Formula, Space group, Functional, Unit-cell volume [Å³], Number of formula units Z, Volume per atom [Å³]
HfZrB₄, #191, DFT (LDA), 58.07, 1, 9.678